hexagonal TmY2Co13C2 (P6/mmm, #191) was studied in DFT-PBE, where its unit cell volume equals 226.1 Å³ and its number of formula units Z equals 1.
monoclinic GaIn4As5 (Cm, #8) was studied in DFT-HSE06, where its unit-cell volume equals 546.1 Å³ and its number of formula units Z equals 2.
orthorhombic Hf3Rh2CuGaAl2 (Amm2, #38) was studied in PET-OMAD-S (machine-learned potential), where its cell volume (18 atoms) equals 292.2 Å³.
monoclinic Ca2NbMoO6 (C2/m, #12) was studied in r²SCAN+U, where its unit cell volume (Z = 2) equals 247.4 Å³.
Within r²SCAN+rVV10, CsCl-type MgPd is found to have a unit cell volume (2 atoms) of 31.08 Å³ and a volume per atom of 15.54 Å³.
hexagonal Re3Sb2S3 (P-62m, #189) was studied in PET-OMAD-S (machine-learned potential), where its unit cell volume (8 atoms) equals 141.7 Å³.
SrAl2HfO6 (R32) was studied in DFT-r2SCAN, where its cell volume (hexagonal axes) equals 305.3 Å³ and its number of atoms in the cell equals 30.
Within r²SCAN+rVV10, tetragonal LaGeNbSe5 (P4/nmm, #129) is found to have a unit cell volume of 414.7 Å³ and a number of atoms in the cell of 16.